## chalcopyrite BeSiAs2 (space group I-42d), Si vacancy
r²SCAN with HSE06 band edges results
remark: further charges may be stable
transition level above valence band (-2/-3): 1.60 eV
transition level below conduction band (-2/-3): 0.06 eV

## cubic Cu6MnTaTe8 (space group F-43m, No. 216)
r2SCAN meta-GGA results
magnetisation: 0.00 T
size of the spin polarisation at Fermi level: 0.00 %

## orthorhombic Cs2CdSn (space group Cmcm, No. 63)
r²SCAN+rVV10 results
shear modulus: 5 GPa
Young's modulus: 14 GPa

## monoclinic Y2HfNbN4 (space group P2/m, No. 10)
r2SCAN meta-GGA results
formation energy: -1.76 eV/atom

## monoclinic AsSI (space group P2_1/m, No. 11)
MACE-MPA-0+D3(BJ) (machine-learned potential) results
lowest optical phonon at the zone centre (negative if imaginary): 56.97 cm⁻¹

## orthorhombic Er(SeO3)Cl (space group Pnma, No. 62), for T = 600 K
r2SCAN meta-GGA results
frequency below which heat is carried (50%): 45 cm-1
frequency below which heat is carried (90%): 175 cm-1

## monoclinic Sr2Cu(AsO4)2 (space group C2/m, No. 12)
r2SCAN meta-GGA results
volume: 15.4 Å³/atom

## monoclinic AgCd2InSe2S2 (space group Cm, No. 8)
r²SCAN+rVV10 results
shear modulus: 14 GPa
Young's modulus: 38 GPa

## film of LaRh(010) on TbHg(110)
r²SCAN+rVV10 results
work of separation: 1.67 J/m²
shortest distance across: 2.71 Å
contact potential: -0.93 eV

## tetragonal ZrCuGeAs (space group P4/nmm, No. 129), (100) surface, outermost layer ZrCuGeAs, subsurface ZrCuGeAs
r2SCAN meta-GGA results
surface energy: 1.57 J/m2

## tetragonal NiCu5Ge2 (space group P4/mmm, No. 123)
r2SCAN meta-GGA results
density: 8.95 g/cm³
energy above competing phases: 62 meV/atom
cohesive energy: 3.99 eV/atom
states at Fermi level: 0.36 per eV per atom

## ScZnGaAl (space group Pmmm)
r2SCAN meta-GGA results
volume: 16.6 Å³/atom